As measured, TeO2 (paratellurite, P41212) has a thermal conductivity of 3 W/(m K) (in the basal plane) and a thermal conductivity of 3 W/(m K) (single crystal). At the r2SCAN meta-GGA level, TeO₂ (space group C2) (at a temperature of 300 K) shows a lattice contribution to the thermal conductivity parallel to a of 1.4 W/(m·K), a lattice thermal conductivity along [010] of 0.99 W/(m·K) and a c-axis lattice thermal conductivity of 1.8 W/(m·K).
According to r2SCAN with HSE06 band edges, nitrogen-site carbon in platinum nitride PtN₂ (space group Pa3̄) (at the chemical potentials of the host's decomposition phases) has a formation energy in the 0 charge state with the Fermi level at the valence band maximum of 1.40 eV and a formation energy in the -1 charge state with the Fermi level at the valence band maximum of 1.42 eV.
At the r2SCAN meta-GGA level, GdNiO3 (space group Pnma) shows an atomic volume of 11 Å³/atom.
According to r2SCAN+rVV10, GeAsTe (space group Pnna) (at 600 K) has a 50% thermal conductivity accumulation frequency at 100 nm grain size of 33 cm-1 and a 90% thermal conductivity accumulation frequency at 100 nm grain size of 95 cm-1.
According to r2SCAN+rVV10, the yttrium copper indium telluride Y₂CuInTe₄ (space group Cmcm) has an atomic volume of 30 Å³/atom.
At the r2SCAN meta-GGA level, the 99Ru Mössbauer spectrum of hafnium ruthenium silicide HfRuSi₂ (space group Immm) shows a site-averaged isomer shift δ_IS (rel. to Ru metal) of -0.30 mm/s.
According to r2SCAN meta-GGA, a neutral vacancy on the oxygen sublattice in beta-CrK₂O₄ (Wyckoff position 4c at (0.2, 0.25, 0.43), O-rich limit) has an unrelaxed defect formation energy of 4.53 eV and a total magnetic moment change ΔM of 0.0 μB.
At the r2SCAN meta-GGA level, the palladium copper germanide Pd₂CuGe₄ (space group R3̄m) shows a N(E_F) of 0.34 per eV per atom.
According to HSE06 hybrid DFT, Ti on Ta's site in CsBa2Ta3O10 (space group P4/mmm) (site 1d at 0.5 0.5 0.5) (remark: further charges may be stable) has an acceptor ionization energy (0/-1) of 0.78 eV and a transition level ε(0/-1) measured down from the CBM of 2.60 eV.
At the r2SCAN+rVV10 level, La₄S₂Br₃ (space group P3̄m1) shows an interband part of Im ε(ω) at a photon energy of 3 eV of 3.2 and an interband part of Im ε(ω) at a photon energy of 5 eV of 1.4.
According to r2SCAN+rVV10, TeSe2 (space group P1) has a first-order pressure coefficient of the electronic gap of -127 meV/GPa, a theoretical volume deformation potential of the band gap a_V of 2.18 eV, a theoretical derivative of the smallest direct gap with respect to ln V of 3.57 eV and an inverse volume compressibility of 17.1 GPa.
At the r2SCAN meta-GGA level, the plutonium ruthenium boride PuRuB₄ (space group Pbam) shows a boron 2p occupation number per atom of 2.3 and a mean energy of the filled boron 2p states measured from the Fermi level of -4.58 eV.
At the r2SCAN meta-GGA level, intermetallic Y₃Mg₂Pt₃In (space group Amm2) shows an yttrium 4d occupation number per atom of 2.1, a mean energy of the filled yttrium 4d states measured from the Fermi level of -2.49 eV, a platinum 5d occupation number per atom of 9.1, a mean energy of the filled platinum 5d states measured from the Fermi level of -3.48 eV, an indium 5s occupation number per atom of 1.3 and a mean energy of the filled indium 5s states measured from the Fermi level of -6.05 eV.
According to r2SCAN+rVV10, the titanium gallium carbide Ti₂GaC (space group R3̄m) has an atomic volume of 13 Å³/atom.
At the r2SCAN meta-GGA level, Mg4ZrN4 (space group P-1) shows a mass density of 3.53 g/cm^3, an energy relative to competing phases of 115 meV atom⁻¹ and a cohesive energy (E_coh) of 4.63 eV atom⁻¹.
At the r2SCAN meta-GGA level, intermetallic BaIrZn₂Sn (space group P4/mmm) shows a free-carrier plasma energy without interband screening of 3.33 eV, a lowest plasmon frequency of 12.15 eV, a solar-weighted absorptance of an optically thick sample of 58 %, a fraction of daylight transmitted by a 10-nm-thick film of 32 %, a hyperbolic window width of 0.00 eV and an average interband contribution to Im(ε) in the 800–2500 nm range of 8.8.